MgO<sub>4</sub>S (#31) was studied in HSE06+BSE, where its binding energy of the first direct exciton equals 1.480 eV and its 589 nm refractive index with excitonic contributions included equals 1.656. Experiment gives MgO4S (phase not stated) a refractive index of 1.56 (293 K).
Palladium incorporated on the silicon sublattice in zinc-blende GeSi was studied in the study of a defect (r²SCAN, against HSE06's band edges), where its defect formation energy for a midgap Fermi level, minimized over the allowed atomic chemical potentials equals 1.99 eV.
Holes in Ca2ZnN2 (I4/mmm) was studied in r²SCAN with spin–orbit coupling (remark: The undoped crystal's own electrons and holes change the coefficient by 10 μV/K or more up to 10¹⁹ per cm³ at 900 K, and the second set's often at heavier doping and lower temperature too. Those values hang on the gap, and on giving electrons and holes the same relaxation time. r2SCAN usually makes a gap too narrow. HSE06 gives these bands a gap of 1.63 eV), where its thermopower at 900 K for a doping level of 1e+18 cm⁻³ equals 300 μV K⁻¹, its thermopower at 900 K for a doping level of 1e+19 cm⁻³ equals 522 μV K⁻¹, its thermopower at 900 K for a doping level of 1e+20 cm⁻³ equals 338 μV K⁻¹ and its thermopower at 900 K for a doping level of 1e+21 cm⁻³ equals 149 μV K⁻¹.
Within r²SCAN, Sc3Zn7Al2 (R-3m) is found to have a plasma energy of 3.11 eV, an RMS Fermi velocity of 3.10 ×10⁵ m/s, a ρ<sub>0λ</sub> product of 17.2 ×10⁻¹⁶ Ω m², a smallest principal plasma frequency of 3.05 eV, a maximum Drude plasma frequency of 3.23 eV and a ρ × λ (best axis) of 16.1 ×10⁻¹⁶ Ω m².
AgSc<sub>3</sub>Zn<sub>2</sub> (#123) was studied in r²SCAN, where its number of electrons in occupied 3d states per Sc atom equals 2.1, its occupied Sc 3d band center relative to the Fermi level equals -1.61 eV, its number of electrons in occupied 4d states per Ag atom equals 9.7, its occupied Ag 4d band center relative to the Fermi level equals -5.37 eV, its number of electrons in occupied 3d states per Zn atom equals 9.9 and its occupied Zn 3d band center relative to the Fermi level equals -7.24 eV.
InSc (#123) was studied in r²SCAN, where its B<sub>0</sub> equals 72 GPa.
Within r²SCAN, LaTi2Al20 (Fd-3m) is found to have an Im ε<sub>inter</sub> at ħω = 0.5 eV of 121, an Im ε<sub>inter</sub> at ħω = 0.75 eV of 152, an Im ε<sub>inter</sub> at ħω = 1 eV of 103, an Im ε<sub>inter</sub> at ħω = 1.25 eV of 74, an Im ε<sub>inter</sub> at ħω = 1.5 eV of 45 and an Im ε<sub>inter</sub> at ħω = 2 eV of 27.
Nb5Fe (Cmmm) was studied in r²SCAN, where its magnetic moment equals 0.00 μB/atom.
a Bi<sub>2</sub>Ti(110) slab (#140) was studied in r²SCAN, where its E<sub>surf</sub> equals 0.63 J/m^2.
Within r²SCAN, an Al<sub>5</sub>CaNi<sub>2</sub>(121) slab (#71) (NSP calculation) is found to have a work function φ of 4.11 eV.
CaScCu2Ga2 (P-3m1) was studied in r²SCAN, where its Ca 3d partial density of states at the Fermi level per eV per Ca atom equals 0.30, its Sc 3d partial density of states at the Fermi level per eV per Sc atom equals 0.58, its Cu 3d partial density of states at the Fermi level per eV per Cu atom equals 0.098, its Ga 4s partial density of states at the Fermi level per eV per Ga atom equals 0.012 and its Ga 4p partial density of states at the Fermi level per eV per Ga atom equals 0.50.
CoLa<sub>2</sub>P<sub>3</sub>Rh<sub>4</sub> (#115) was studied in r²SCAN, where its B<sub>0</sub> equals 161 GPa.
In<sub>2</sub>Ni<sub>9</sub>Y (#166) was studied in r²SCAN, where its μ<sub>0M</sub> equals 0.22 T and its spin polarization at the Fermi level equals -59 %.
AgAsSr (#194) was studied in r²SCAN, where its ΔE<sub>f</sub> equals -0.92 eV/atom.
Nb<sub>2</sub>TaW<sub>8</sub> (#12) was studied in r²SCAN (remark: metallic, and in good metals electrons carry most of the heat), where its B/G equals 2.25, its speed of sound (longitudinal) equals 5.13 km/s, its shear sound velocity equals 2.71 km/s, its mean sound velocity v<sub>m</sub> equals 3.03 km/s, its Debye temperature θ<sub>D</sub> equals 356 K and its minimal lattice thermal conductivity (k<sub>min</sub>) equals 0.91 W m-1 K-1.
C6H15F4NS (P-1) was studied in r²SCAN+rVV10, where its EFG tensor eigenvalue V<sub>zz</sub> for N equals -5.93 ×10²¹ V/m², its nitrogen electric field gradient (EFG) asymmetry parameter equals 0.02, its absolute value of eQV_zz/h at the nitrogen nucleus equals 2.93 MHz, its highest N NQR frequency equals 2.22 MHz, its EFG tensor eigenvalue V<sub>zz</sub> for S equals -13.4 ×10²¹ V/m² and its sulfur electric field gradient (EFG) asymmetry parameter equals 0.20.